Calculated properties

Task: estimate the GGA-PBE result for KClO4 (potassium perchlorate) [I4_1/a].
Answer: conventional cell volume 392.2 Å³ and number of atoms in the cell 24

Task: estimate the r2SCAN+rVV10 result for LaNi2In2 [I4/mmm].
Answer: volume of the conventional unit cell 200.4 Å³ and number of atoms in the cell 10

Q: What does r²SCAN give for Hf2CCl2 [P-3m1]?
A: The conventional cell volume is 92.20 Å³ and the number of formula units Z is 1.

Q: What does r²SCAN give for CsRbAu2O4 [Amm2]?
A: The cell volume V is 373.3 Å³ and the number of formula units Z is 2.

Task: estimate the PET-MAD-S 1.6 (machine-learned potential) result for Cu2TiSe2Te [Imm2].
Answer: volume of the conventional unit cell 280.2 Å³, number of atoms in the cell 12 and volume per atom 23.35 Å³

Task: estimate the GGA-PBEsol result for Si3Ge2Sn [P3m1].
Answer: cell volume (6 atoms) 138.5 Å³

Q: What does MACE-MPA-0 (machine-learned potential) give for Ba3SrPb2O8 [Amm2]?
A: The cell volume is 504.7 Å³ and the number of atoms in the cell is 28.

Task: estimate the r²SCAN result for PtAu4Mg4 [I4/mmm].
Answer: cell volume V 307.2 Å³ and number of atoms in the cell 18

Task: estimate the r2SCAN+rVV10 result for Ga2Al3P3As2 [R3m].
Answer: volume of the conventional unit cell (hexagonal axes, 30 atoms) 636.7 Å³ and volume per atom 21.22 Å³

Q: What does r²SCAN give for CaScHf2N4 [Imma]?
A: The unit-cell volume is 388.8 Å³ and the number of formula units Z is 4.

Task: estimate the GGA-PBEsol result for InGaO3 [R3c].
Answer: unit cell volume (hexagonal axes) 331.7 Å³, number of formula units Z 6 and volume per atom 11.06 Å³

Task: estimate the GGA-PBEsol result for Fe7Pb [I4/mmm].
Answer: unit cell volume (16 atoms) 199.1 Å³